First-principles data

tetragonal IrCo5 (#123)
functional: OFR2
cell volume V: 66.80 Å³
number of formula units Z: 1

monoclinic CdNa2Si2S6 (#9)
functional: r²SCAN
cell volume V: 1030 Å³
number of formula units Z: 4
volume per atom: 23.42 Å³

tetragonal Ti2Zr2CdCa3O12 (#77)
functional: r²SCAN
cell volume V: 481.6 Å³
number of atoms in the cell: 40

hexagonal MoVS2Se2 (#187)
functional: PBE+D3(BJ)
cell volume V: 109.1 Å³
number of formula units Z: 1

W3MoSi8 (Cmmm)
functional: GGA-PBEsol
cell volume V: 321.4 Å³
number of atoms in the cell: 24

rhombohedral Ga7P2Sb5 (#160)
functional: r²SCAN
cell volume V (hexagonal axes): 1106 Å³
number of atoms in the cell: 42
volume per atom: 26.32 Å³

Ni2CuAl2 (P3m1)
functional: GGA-PBEsol
cell volume V (10 atoms): 130.5 Å³

ZnWO4 (C2/c)
functional: r2SCAN+rVV10
cell volume V (24 atoms): 282.6 Å³